Compound	Symmetry	System	Method	Remark	Result
HgGeSe	P21/m	-	r2SCAN+rVV10	-	real part of the dielectric constant at a wavelength of 633 nm 10; optical dielectric constant (imaginary part, 633 nm) 22
L12 VRh3	-	biaxially strained by -0.8% in the (001) plane	DFT-r2SCAN	-	calculated VBM–CBM gap 0.00 eV
Hg7S5SeTe	R3m, rhombohedral	-	DFT-PBEsol	-	mass density 9.743 g/cm³; mean nearest-neighbor separation 2.747 angstrom; lattice parameter a 3.916 angstrom; c lattice constant 68.20 angstrom; d_avg (Hg site to first-shell neighbours) 2.765 angstrom
Ti10Sn6B	P-31m	-	DFT-r2SCAN	-	electronic density of states at the Fermi level N(E_F) 0.73 per eV per atom
KCa3SbO6	R-3c	-	DFT-r2SCAN	-	calculated VBM–CBM gap 3.78 eV
molybdenum(110)–1L zirconium trisulfide interface	-	-	r2SCAN+rVV10 with HSE06 band edges	the sheet didn't stay whole; this method failed a lab check: a barrier's change between two contacts, against spectra	electron barrier height -0.0150 eV; hole barrier height 2.04 eV
intermetallic Ti2Ir2Au	P4/mbm, tetragonal	-	DFT-r2SCAN	-	absorption cross section per particle volume (C_abs/V) for a small sphere immersed in water, 400 to 700 nm 10 μm²/μm³; absorption cross section per particle volume (C_abs/V) for a small sphere immersed in water, 700 to 1350 nm 4.5 μm²/μm³
C4H4MnN8O2	P21/c, monoclinic	-	r2SCAN+rVV10 and HSE06	-	wavenumber ν̃ of the most intense IR line 2142 cm-1; intensity of the strongest infrared line 3893 km/mol; total IR intensity 10018 km/mol; highest infrared-active longitudinal optical mode frequency 3245 cm-1
AuBe5-type HfNi5	-	-	SevenNet-0 (machine-learned potential)	without LO-TO splitting	highest optical phonon frequency at Γ 411 cm-1
RbSrPuCl6 (rubidium strontium plutonium chloride)	P-31c, trigonal	-	r2SCAN+U	-	EFG tensor eigenvalue V_zz for Rb 0.31 ×10²¹ V/m²; rubidium electric field gradient (EFG) asymmetry parameter 0.70; Rb NQCC (absolute value) 0.993 MHz; highest Rb NQR frequency 0.536 MHz; EFG tensor eigenvalue V_zz for Sr 2.24 ×10²¹ V/m²; strontium electric field gradient (EFG) asymmetry parameter 0.15
intermetallic VPd	Pmma, orthorhombic	-	MACE-MPA-0 (machine-learned potential)	-	lowest q = 0 optical phonon frequency ν_opt (minus sign if imaginary) 66.66 cm-1
Ga3AlPBi3	Pmm2, orthorhombic	-	DFT-PBEsol	-	bulk elastic modulus 50 GPa
Ca4N2HBr	R-3m, rhombohedral	-	DFT-r2SCAN	-	V/N 18.1 Å3/atom
beryllium nitride (10-10) surface	P63/mmc, hexagonal	4.9 Å thin film	DFT-HSE06	-	surface energy σ 1.74 J m-2
Y2InGe2	Cmmm	-	DFT-r2SCAN	-	mean Y Bader volume 17.4 Å3; mean In Bader volume 33.9 Å3; mean Ge Bader volume 24.3 Å3
AlBN2	R3m, rhombohedral	P = 20 GPa	DFT-r2SCAN	-	V/N 7.6 Å3/atom
Mg6SnO8 (magnesium tin oxide)	Fm-3m, cubic	F atom occupying an O lattice site (FO), Wyckoff 24e, x = 0.24, y = 0, z = 0	r2SCAN with HSE06 band edges	further charges may be stable; The perfect crystal gains by a distortion that a defect or a carrier set off in another calculation, so it is probably unstable at 0 K, and these numbers are for the undistorted form	no. of unpaired electrons for defect charge +1 0.00; no. of unpaired electrons for defect charge 0 1
PbZrO3/BaZrO3 on BaZrO3(001)	-	-	a dielectric-dependent hybrid + SOC	-	valence band lineup (PbZrO3 measured from BaZrO3) 0.922 eV; calculated E_g(PbZrO3) 2.961 eV; calculated E_g(BaZrO3) 5.163 eV
Cu2Ge3O8	C2/m	-	DFT-r2SCAN	-	effective mass of electrons 46.00 m_0
Cd2SiAs4	Pnma, orthorhombic	As vacancy (VAs), growth environment most conducive to this defect, lattice site 4c (0.1, 0.25, 0.96)	r2SCAN with HSE06 band edges	further charges may be stable	defect formation energy with E_F halfway between the VBM and CBM 2.10 eV
C_Si substitutional impurity at the NiSi(212)∥Si(001) interface	-	2D concentration of 1.69×10¹⁴ atoms per cm²	DFT-r2SCAN	another sort of site lies lower; the contact is strongly strained; an idealized interface; this method failed its lab check	interface segregation energy E_seg with respect to bulk Si -0.33 eV; interfacial segregation energy relative to bulk NiSi -2.29 eV; relative solute energy in bulk NiSi (solute in bulk Si taken as zero) 1.96 eV
intermetallic Y4AgAl	P4/mmm, tetragonal	-	DFT-r2SCAN	-	V/N 27.0 Å3/atom
Y2RhIr4Ge3	P-4m2	-	DFT-r2SCAN	-	real part of the dielectric constant at a wavelength of 633 nm 0.41; optical dielectric constant (imaginary part, 633 nm) 20
C10H12Cl4MnN2	P-1, triclinic	-	r2SCAN+rVV10	-	depth of the opposite-spin VBM below the overall VBM 1.41 eV; fully spin-polarised energy range at the bottom of the conduction band 0.00 eV
C2/m GaTe(20-1) on I4/mmm XeF2(101)	-	-	r2SCAN+rVV10 with HSE06 band edges	-	valence band lineup (GaTe measured from XeF2) 3.08 eV; conduction band lineup (GaTe measured from XeF2) 0.86 eV
LaInTeO6	P-31c, trigonal	electrons in the conduction band	HSE06 + SOC	-	thermoelectric power (TEP) at 900 K with doping of 1e+18 per cubic centimetre -541 μV K⁻¹; thermoelectric power (TEP) at 900 K with doping of 1e+19 per cubic centimetre -344 μV K⁻¹; thermoelectric power (TEP) at 900 K with doping of 1e+20 per cubic centimetre -163 μV K⁻¹
Tl3Tb2HoTe6 (thallium terbium holmium telluride)	C2/m, monoclinic	-	DFT-HSE06	4f levels left out	calculated lowest direct bandgap 1.61 eV; calculated fundamental gap including spin–orbit effects 0.82 eV; calculated min. direct gap (incl. SOC) 1.36 eV
CuInTeS	I212121, orthorhombic	electrons in the conduction band	HSE06 + SOC	-	thermoelectric power (TEP) at 900 K with doping of 1e+18 per cubic centimetre -361 μV K⁻¹; thermoelectric power (TEP) at 900 K with doping of 1e+19 per cubic centimetre -199 μV K⁻¹; thermoelectric power (TEP) at 900 K with doping of 1e+20 per cubic centimetre -90 μV K⁻¹
cubic LaZn(100)/anti-PbCl2-type cesium sulfide (100)	-	-	r2SCAN+rVV10 with HSE06 band edges	this method failed a lab check: a barrier's change between two metals on one substrate	electron barrier height 1.51 eV; hole barrier height 1.71 eV
lutetium(III) oxide	Ia-3, cubic	O vacancy (VO)	DD-RSH-CAM	-	ZPL position for hole capture by a center of charge +1 3.79 eV; lattice reorganization energy λ (h⁺ capture, initial q = +1) 1.14 eV; mean energy of the phonons coupled to hole capture by a centre of charge +1 48 meV; lower limit of the Huang-Rhys parameter for hole capture at q = +1 23.8; classical hole capture barrier from the configuration coordinate diagram (initial charge +1) 1.53 eV; photoluminescence peak energy for radiative recombination of a valence-band hole with the defect in charge state +1 2.65 eV
CuTeBr	P4122	carriers: electrons	HSE06 with spin-orbit coupling where it matters, at 300 K	-	m*_DOS,e (HSE06) 0.51 m_0
Sm-type gadolinium metal	-	-	DFT-r2SCAN	-	absorption cross section per particle volume (C_abs/V) for a small sphere immersed in water, 400 to 700 nm 20 μm²/μm³; absorption cross section per particle volume (C_abs/V) for a small sphere immersed in water, 700 to 1350 nm 5.8 μm²/μm³